RuNb<sub>4</sub>S<sub>8</sub> (space group #194) | r2SCAN | unscreened Drude ħω_p 1.65 eV | minimum Drude plasma frequency over polarization directions 1.48 eV | lowest plasmon energy 22.14 eV | solar absorptance at zero transmittance 62 % | VLT (10 nm film) 40 % | hyperbolic spectral bandwidth Δ(ħω) 0.00 eV
SrCaMg<sub>2</sub>Si<sub>2</sub> (space group #164) | r2SCAN | interband contribution to ε<sub>2</sub> at 0.5 eV 0.28 | interband contribution to ε<sub>2</sub> at 0.75 eV 1.5 | interband contribution to ε<sub>2</sub> at 1 eV 3.4 | interband contribution to ε<sub>2</sub> at 1.25 eV 3.9 | interband contribution to ε<sub>2</sub> at 1.5 eV 8.4 | interband contribution to ε<sub>2</sub> at 2 eV 26
NbGa<sub>3</sub>(001) (I4/mmm)/SrHfO<sub>3</sub>(010) (Pnma) | r²SCAN+rVV10 (remark: this method failed a lab check: work of separation) | work of separation 1.19 J m⁻²
HfZrBi (space group #62) | r2SCAN | Hf 5d PDOS per atom integrated over occupied states 3.2 | Hf 5d-band center vs. E<sub>F</sub> (occupied states) -1.58 eV | Zr 4d PDOS per atom integrated over occupied states 3.2 | Zr 4d-band center vs. E<sub>F</sub> (occupied states) -1.58 eV | Bi 6s PDOS per atom integrated over occupied states 1.5 | Bi 6s-band center vs. E<sub>F</sub> (occupied states) -11.79 eV
Cs2SeBr4Cl2 (space group I4/mmm) | r²SCAN+rVV10 | effective hole mass parallel to the ab plane 0.85 mₑ
In<sub>3</sub>AlSb<sub>4</sub> (space group #215) | HSE06 + spin-orbit coupling | intrinsic Seebeck coefficient at 600 K with DOS scattering -477 μV/K | intrinsic Seebeck coefficient at 900 K with DOS scattering -313 μV/K
Cr<sub>2</sub>RuSe<sub>4</sub> (space group #2) | r²SCAN shifted to the HSE06 gap | calculated excess of the optical onset over the energy gap 0.20 eV | photon energy at which the direct absorption coefficient reaches 10 μm⁻¹ 1.22 eV | absorption coefficient at 589 nm from direct transitions 29 per μm | photovoltaic efficiency limit of a 0.5 μm film from direct optical transitions 18.5 %
Mg5AuGa4 (space group P4/mmm) | r2SCAN | modulus of elasticity in shear 13.3 GPa | E-modulus 37.0 GPa | Poisson's ratio 0.40 | D<sub>calc</sub> 5.40 g/cm3 | modulus of hydrostatic compression 59.3 GPa | A<sub>U</sub> 12
CsAuS (space group #63), p-type transport | r²SCAN + spin-orbit coupling | Seebeck coefficient α for a doping density of 1e+18/cm³ at 900 K 714 μV/K | Seebeck coefficient α for a doping density of 1e+19/cm³ at 900 K 516 μV/K | Seebeck coefficient α for a doping density of 1e+20/cm³ at 900 K 321 μV/K | Seebeck coefficient α for a doping density of 1e+21/cm³ at 900 K 150 μV/K
Fe<sub>3</sub>IrSi<sub>4</sub> (space group #146) | r2SCAN | incompressibility 195 GPa
Sc<sub>5</sub>Sb<sub>3</sub>S (space group #193) | r2SCAN (remark: without LO-TO splitting) | highest optical phonon frequency at Γ 378 cm-1
CaLa<sub>3</sub>Mn<sub>2</sub>TiNbO<sub>12</sub> (space group #1) | r²SCAN+U | D<sub>calc</sub> 5.81 g/cm3 | energy above the lowest-energy combination of other phases 8 meV atom⁻¹
double perovskite Sr2AlTaO6 (space group Fm-3m) | HSE06 | largest eigenvalue of the κ<sub>l</sub> tensor at 300 K (HSE06 + BTE) 8.66 W/(m K)
Sn2SeTe (space group Cm), +1% uniaxial strain along [100], other dimensions held | rev-vdW-DF2 (remark: doubtful: the gap is so narrow that the bands may be inverted) | electron effective mass m* 0.18 mₑ
BaRhSi (space group #129) | r²SCAN+rVV10 | cohesive energy per atom 5.13 eV/atom | D<sub>calc</sub> 5.39 g/cm3
NdAsS (space group Pnma) | r2SCAN | solar absorptance at zero transmittance 59 % | VLT (10 nm film) 32 % | hyperbolic spectral bandwidth Δ(ħω) 0.00 eV | mean interband ε″ (800–2500 nm) 13
YAu<sub>4</sub>GaAl<sub>2</sub> (space group #166) | r2SCAN | DOS at the Fermi level (SOC included) 0.29 per eV per atom
NaLi2TlI4 (space group I-42m) | r²SCAN+rVV10 | electron effective mass m* 0.90 mₑ
FrBe2(BO3)F2 (space group R32) | r²SCAN + spin-orbit coupling | SOC-induced valence-band spin splitting 16 meV | linear-in-k valence-band spin-splitting parameter 0.09 eV Å | spin-splitting energy ΔE (CB) 0.00 meV
ZnMnGe2O6 (space group C2/c) | HSE06 | calculated min. direct gap 2.71 eV
Zr2Ni4InGa (space group P-3m1) | r2SCAN | modulus of elasticity in shear 62.0 GPa | E-modulus 164 GPa | Poisson's ratio 0.33 | D<sub>calc</sub> 8.24 g/cm3 | modulus of hydrostatic compression 156 GPa | A<sub>U</sub> 0.05
V<sub>2</sub>Se<sub>3</sub> (space group #2) | r2SCAN | V/N 20.2 Å^3/atom
thiospinel FeSc<sub>2</sub>S<sub>4</sub> | r2SCAN | electron effective mass m* 1.10 mₑ
BaZn2InSn (space group P4/nmm) | r2SCAN | ε<sub>1</sub> at 633 nm 4.1 | imaginary part of the dielectric constant at a wavelength of 633 nm 20